Calculations on FeTaB (P-62m, no. 189) with DFT-r2SCAN yield a mean CLTE (100 K) of 2.5 ppm/°C, a mean CLTE (200 K) of 4.7 ppm/°C, a mean CLTE (300 K) of 5.9 ppm/°C, a mean CLTE (400 K) of 6.5 ppm/°C, a mean CLTE (500 K) of 6.8 ppm/°C and a mean CLTE (700 K) of 7.0 ppm/°C. With DFT-r2SCAN, we obtain for Heusler GaHfNi₂ a mean CLTE (100 K) of 8.8 ppm/°C, a mean CLTE (200 K) of 11.5 ppm/°C, a mean CLTE (300 K) of 12.2 ppm/°C, a mean CLTE (400 K) of 12.4 ppm/°C, a mean CLTE (500 K) of 12.6 ppm/°C and a mean CLTE (700 K) of 12.7 ppm/°C. Calculations on CuSrO₂ (Cmcm, no. 63) with DFT-r2SCAN yield a mean CLTE (100 K) of 5.8 ppm/°C, a mean CLTE (200 K) of 9.9 ppm/°C, a mean CLTE (300 K) of 11.4 ppm/°C, a mean CLTE (400 K) of 12.2 ppm/°C, a mean CLTE (500 K) of 12.5 ppm/°C and a mean CLTE (700 K) of 12.9 ppm/°C. Calculations on pyrite-type PtP2 (Pa-3) with DFT-r2SCAN yield a mean CLTE (100 K) of 2.0 ppm/°C, a mean CLTE (200 K) of 4.2 ppm/°C, a mean CLTE (300 K) of 5.2 ppm/°C, a mean CLTE (400 K) of 5.7 ppm/°C, a mean CLTE (500 K) of 5.9 ppm/°C and a mean CLTE (700 K) of 6.1 ppm/°C.